We ran DFT (PBEsol) on monoclinic Ba₄SbICl₄ (Cm) (under uniaxial strain of +1.5% in the [010] direction, other dimensions fixed) and found that its lowest Γ-point phonon frequency excluding acoustic modes (imaginary reported as negative) is 37.62 cm⁻¹, its one-third of the trace of the high-frequency dielectric tensor is 4.310 and its isotropically averaged refractive index n(λ → ∞) is 2.076.
We ran PET-OMat-S (machine-learned potential) on trigonal Cd₃Mn₃S₂Se₄ (P-3m1) (remark: not the ground state) and found that its lowest Γ-point phonon frequency excluding acoustic modes (imaginary reported as negative) is 35.90 cm⁻¹.
We ran DFT (PBEsol) on tetragonal GdSeF (P4/nmm) (constrained to the GdSF lattice) and found that its lowest Γ-point phonon frequency excluding acoustic modes (imaginary reported as negative) is 90.58 cm⁻¹.
When tetragonal Ag₂CuTaTe₄ (silver copper tantalum telluride) (P-42m) is calculated with DFT (PBEsol), the lowest Γ-point phonon frequency excluding acoustic modes (imaginary reported as negative) is 41.16 cm⁻¹, the one-third of the trace of the high-frequency dielectric tensor is 8.303 and the isotropically averaged refractive index n(λ → ∞) is 2.881.
We ran DFT (PBEsol) on tetragonal Sr-Ga-Bi compound SrGa₂Bi (P4/mmm) (constrained to the SrSn₂Bi lattice) and found that its lowest Γ-point phonon frequency excluding acoustic modes (imaginary reported as negative) is -61.63 cm⁻¹.
When Ba4O3 (P-43m) (+2.4% biaxial strain in the (111) plane) is calculated with MACE-MPA-0 (machine-learned potential), the lowest Γ-point phonon frequency excluding acoustic modes (imaginary reported as negative) is 67.48 cm⁻¹.
When InGa3P3As (R3m) is calculated with r2SCAN meta-GGA, the lowest Γ-point phonon frequency excluding acoustic modes (imaginary reported as negative) is 46.17 cm⁻¹.
We ran PET-OMAD-S (machine-learned potential) on monoclinic SnPtTe₄ (tin platinum telluride) (P2/m) and found that its lowest Γ-point phonon frequency excluding acoustic modes (imaginary reported as negative) is 35.64 cm⁻¹.
We ran SevenNet-l3i5 (machine-learned potential) on FeRh3Al2 (P4/mmm) (-1.5% uniaxial strain along [100]) and found that its lowest Γ-point phonon frequency excluding acoustic modes (imaginary reported as negative) is 87.75 cm⁻¹.
We ran rVV10+SOC on trigonal SiGe (P3m1) (biaxially strained by +4.5% in the (0001) plane) and found that its lowest Γ-point phonon frequency excluding acoustic modes (imaginary reported as negative) is 55.89 cm⁻¹.
We ran PET-OMat-S (machine-learned potential) on trigonal HfMoN₂ (hafnium molybdenum nitride) (P312) and found that its lowest Γ-point phonon frequency excluding acoustic modes (imaginary reported as negative) is 94.35 cm⁻¹.
We ran MACE-MPA-0 (machine-learned potential) on orthorhombic Mg₂Cd₂HgS₅ (magnesium cadmium mercury sulfide) (Imm2) and found that its lowest Γ-point phonon frequency excluding acoustic modes (imaginary reported as negative) is 30.57 cm⁻¹.
When LaPt2Al (R-3m) is calculated with DFT (PBEsol), the lowest Γ-point phonon frequency excluding acoustic modes (imaginary reported as negative) is 92.52 cm⁻¹.
When BaCaGa4O8 (Imm2) (at 10 GPa) is calculated with DFT (PBEsol), the lowest Γ-point phonon frequency excluding acoustic modes (imaginary reported as negative) is 102.7 cm⁻¹, the one-third of the trace of the high-frequency dielectric tensor is 3.695 and the isotropically averaged refractive index n(λ → ∞) is 1.922.
We ran DFT (PBEsol) on trigonal RbAgSiF₆ (P312) and found that its lowest Γ-point phonon frequency excluding acoustic modes (imaginary reported as negative) is 15.83 cm⁻¹, its one-third of the trace of the high-frequency dielectric tensor is 2.008, its isotropically averaged refractive index n(λ → ∞) is 1.417 and its birefringence (ne − no) is -0.053.
When tetragonal Ta-Mo-Co compound TaMoCo₆ (P4/mmm) is calculated with DFT (PBEsol), the lowest Γ-point phonon frequency excluding acoustic modes (imaginary reported as negative) is 137.1 cm⁻¹, the ρab (phonon-limited, 300 K) is 13.66 μΩ cm, the c-axis resistivity due to electron-phonon scattering at 300 K is 15.50 μΩ cm, the dimensionless electron–phonon coupling λel-ph is 0.200 and the mean free path of electrons at 300 K is 8.369 nm.
When cubic TiRu₃C (titanium ruthenium carbide) (Pm-3m) (constrained to the ZrRu₃C lattice) is calculated with SOGGA, the lowest Γ-point phonon frequency excluding acoustic modes (imaginary reported as negative) is 96.57 cm⁻¹.
When trigonal Ta-W compound Ta₅W (P-3m1) (pressurized to 8 GPa) is calculated with r2SCAN meta-GGA, the lowest Γ-point phonon frequency excluding acoustic modes (imaginary reported as negative) is 107.9 cm⁻¹.
We ran DFT (PBEsol) on InNiVBr6 (P312) (remark: not the ground state) and found that its lowest Γ-point phonon frequency excluding acoustic modes (imaginary reported as negative) is 44.56 cm⁻¹.
We ran PET-OMat-S+D3(BJ) (machine-learned potential) on monoclinic In₃AlS₆ (indium aluminum sulfide) (Cm) (pressurized to 6 GPa) and found that its lowest Γ-point phonon frequency excluding acoustic modes (imaginary reported as negative) is 26.29 cm⁻¹.
When trigonal MgCd₅S₄Te₂ (P3m1) is calculated with MACE-MPA-0 (machine-learned potential), the lowest Γ-point phonon frequency excluding acoustic modes (imaginary reported as negative) is 20.33 cm⁻¹.
We ran MACE-MPA-0 (machine-learned potential) on trigonal Ga₂AlBSb₄ (P3m1) (biaxially strained by +2% in the (0001) plane) and found that its lowest Γ-point phonon frequency excluding acoustic modes (imaginary reported as negative) is 39.63 cm⁻¹.
We ran HSE06 hybrid DFT on tetragonal Ag₄SnSb (silver tin antimonide) (P4/mmm) and found that its lowest Γ-point phonon frequency excluding acoustic modes (imaginary reported as negative) is 45.64 cm⁻¹.
When tetragonal Ca-Mg-Cu compound Ca₃MgCu₂ (P4/mmm) (biaxially strained by -0.5% in the (100) plane) is calculated with PET-OMat-S (machine-learned potential), the lowest Γ-point phonon frequency excluding acoustic modes (imaginary reported as negative) is 67.97 cm⁻¹.
When monoclinic PbCl₄ (lead chloride) (C2/c) (pressurized to 4.5 GPa) is calculated with LDA+SOC, the lowest Γ-point phonon frequency excluding acoustic modes (imaginary reported as negative) is 40.77 cm⁻¹.
When tetragonal Ta-Ni compound Ta₃Ni₂ (I4/mmm) is calculated with EAM (force field), the lowest Γ-point phonon frequency excluding acoustic modes (imaginary reported as negative) is 84.09 cm⁻¹.
When monoclinic Cd₂Zn₂STe₃ (Pm) is calculated with r2SCAN meta-GGA, the lowest Γ-point phonon frequency excluding acoustic modes (imaginary reported as negative) is 24.79 cm⁻¹.
We ran DFT-LDA on 2H-WTe₂ (P6₃/mmc) and found that its lowest Γ-point phonon frequency excluding acoustic modes (imaginary reported as negative) is 25.80 cm⁻¹.
We ran DFT (PBEsol) on monoclinic K₂HgPbO₄ (potassium mercury lead oxide) (P2/m) and found that its lowest Γ-point phonon frequency excluding acoustic modes (imaginary reported as negative) is 50.77 cm⁻¹.
We ran DFT (PBEsol) on tetragonal LaIrAs (lanthanum iridium arsenide) (I4₁md) (biaxially strained by -1% in the (100) plane) and found that its lowest Γ-point phonon frequency excluding acoustic modes (imaginary reported as negative) is 58.19 cm⁻¹.
We ran MACE-MPA-0 (machine-learned potential) on MgTa2S6 (C2/m) and found that its lowest Γ-point phonon frequency excluding acoustic modes (imaginary reported as negative) is -29.41 cm⁻¹.
When AgSn2 (Fm-3m) (-1.6% biaxial strain in the (111) plane) is calculated with r2SCAN meta-GGA, the lowest Γ-point phonon frequency excluding acoustic modes (imaginary reported as negative) is 72.00 cm⁻¹.